{"formula": "Ba1 Cd1 O1 Se1", "sg": "P6₃mc", "case": "+1.5% biaxial strain in (0001), no Poisson relaxation", "xc": "GGA-PBEsol", "minimum optical phonon frequency ω_min at the Γ point (imaginary modes negative) [1/cm]": 36.89, "mean electronic dielectric constant ε_∞": 5.726, "static refractive index n(0) averaged over directions": 2.393, "birefringence n_∥ − n_⊥ relative to the optic axis": -0.305}
{"formula": "Mg1 O8 Sc4 Zn1", "sg": "R3m", "xc": "r²SCAN", "minimum optical phonon frequency ω_min at the Γ point (imaginary modes negative) [1/cm]": 144.3, "mean phonon thermal conductivity κ_ph at a temperature of 300 K [W/mK]": 14.18, "lattice thermal conductivity κ_⊥ (normal to c) at 300 K [W/mK]": 15.07, "lattice thermal conductivity parallel to c (300 K) [W/mK]": 12.40, "isotopically pure lattice thermal conductivity κ_pure at 300 K, averaged over x, y and z [W/mK]": 14.33}
{"formula": "SrCu2O3", "sg": "Pmmn", "case": "-1.5% uniaxial strain along [001], other dimensions held", "xc": "MACE-MPA-0 (machine-learned potential)", "remark": "doubtful: the result may have an error that comes from the set-up or the analysis", "minimum optical phonon frequency ω_min at the Γ point (imaginary modes negative) [1/cm]": 94.65}
{"formula": "Zr4CdGa", "sg": "I422", "case": "+1% uniaxial strain along [110]", "xc": "MACE-MPA-0 (machine-learned potential)", "minimum optical phonon frequency ω_min at the Γ point (imaginary modes negative) [1/cm]": 50.15}
{"formula": "Ca1 Cd1 H1 P1", "sg": "R3̄m", "case": "same cell size and shape as CaZnPH", "xc": "r²SCAN", "minimum optical phonon frequency ω_min at the Γ point (imaginary modes negative) [1/cm]": 83.64}
{"formula": "As1 Rh1 Se1", "sg": "P2₁3", "case": "20 GPa", "xc": "GGA-PBEsol", "minimum optical phonon frequency ω_min at the Γ point (imaginary modes negative) [1/cm]": 130.7, "mean electronic dielectric constant ε_∞": 18.91, "static refractive index n(0) averaged over directions": 4.349, "birefringence n_∥ − n_⊥ relative to the optic axis": 0.000}
{"formula": "3R-TaSe₂", "xc": "rVV10", "minimum optical phonon frequency ω_min at the Γ point (imaginary modes negative) [1/cm]": 128.7}
{"formula": "Al1 Cu1 Ti2", "sg": "P4/mmm", "case": "same cell size and shape as Ti₂AlAg", "xc": "r²SCAN", "minimum optical phonon frequency ω_min at the Γ point (imaginary modes negative) [1/cm]": 143.0}
{"formula": "Ca4 O5 Zn1", "sg": "I4", "case": "+5.4% [001]/[110] shear strain", "xc": "rigid-ion Morse (force field)", "minimum optical phonon frequency ω_min at the Γ point (imaginary modes negative) [1/cm]": 106.0}
{"formula": "Nb1 Re2 Zr1", "sg": "P4/mmm", "xc": "r²SCAN", "minimum optical phonon frequency ω_min at the Γ point (imaginary modes negative) [1/cm]": 125.7}
{"formula": "β-Bi₂Ti₄O₁₁", "case": "ε = +1% along [010], all other strain components zero", "xc": "HSE", "minimum optical phonon frequency ω_min at the Γ point (imaginary modes negative) [1/cm]": -74.12}
{"formula": "C3 Ge1 Si3 Sn1", "sg": "R3m", "xc": "GGA-PBEsol", "minimum optical phonon frequency ω_min at the Γ point (imaginary modes negative) [1/cm]": 75.26}
{"formula": "Cu2 Ge1", "sg": "Fm3̄m", "xc": "r²SCAN", "minimum optical phonon frequency ω_min at the Γ point (imaginary modes negative) [1/cm]": 143.4}
{"formula": "Nb1 O8 Zr3", "sg": "P4̄3m", "xc": "MACE-MPA-0 (machine-learned potential)", "minimum optical phonon frequency ω_min at the Γ point (imaginary modes negative) [1/cm]": 129.3}
{"formula": "CuAg", "sg": "P-6m2", "xc": "LDA", "minimum optical phonon frequency ω_min at the Γ point (imaginary modes negative) [1/cm]": 98.03}
{"formula": "Co1 Rh2 Ta1", "sg": "P4/mmm", "xc": "GGA-PBEsol", "minimum optical phonon frequency ω_min at the Γ point (imaginary modes negative) [1/cm]": 132.8}
{"formula": "C3 Nb1 Ti1 W1", "sg": "P3m1", "xc": "SevenNet-l3i5 (machine-learned potential)", "minimum optical phonon frequency ω_min at the Γ point (imaginary modes negative) [1/cm]": 110.8}
{"formula": "La1 Mg1 Ni2 P2", "sg": "P3̄m1", "xc": "r²SCAN", "minimum optical phonon frequency ω_min at the Γ point (imaginary modes negative) [1/cm]": 109.3}
{"formula": "Si1 Sn1", "sg": "Pmna", "xc": "r²SCAN", "remark": "metallic, and in good metals electrons carry most of the heat; the lattice part leaves out scattering by electrons, so may be too high", "minimum optical phonon frequency ω_min at the Γ point (imaginary modes negative) [1/cm]": 35.18, "mean phonon thermal conductivity κ_ph at a temperature of 300 K [W/mK]": 16.90, "isotopically pure lattice thermal conductivity κ_pure at 300 K, averaged over x, y and z [W/mK]": 18.27}
{"formula": "Au2SiSe3", "sg": "Cmc21", "xc": "r2SCAN+D3(BJ)", "minimum optical phonon frequency ω_min at the Γ point (imaginary modes negative) [1/cm]": 34.52}
{"formula": "Co1 Ni1 Pd2", "sg": "C2/m", "xc": "r²SCAN", "minimum optical phonon frequency ω_min at the Γ point (imaginary modes negative) [1/cm]": 120.0}
{"formula": "Sc2 Se1", "sg": "I4/mmm", "case": "same cell size and shape as Sc₂Te", "xc": "HSE", "minimum optical phonon frequency ω_min at the Γ point (imaginary modes negative) [1/cm]": 79.74}
{"formula": "Al1 Bi1 Ca2 O6", "sg": "I4/m", "xc": "GGA-PBEsol", "minimum optical phonon frequency ω_min at the Γ point (imaginary modes negative) [1/cm]": -157.2, "mean electronic dielectric constant ε_∞": 4.894, "static refractive index n(0) averaged over directions": 2.212}
{"formula": "InGa4P2As3", "sg": "R3m", "xc": "r²SCAN", "minimum optical phonon frequency ω_min at the Γ point (imaginary modes negative) [1/cm]": 43.61}